Simulation summary

* Cs2ReI2Br4 (space group I4/mmm): r2SCAN+rVV10 mean atomic volume 36.1 Å3/atom
* Ti2Se2S (space group R-3m): r2SCAN+rVV10 mean atomic volume 19.1 Å3/atom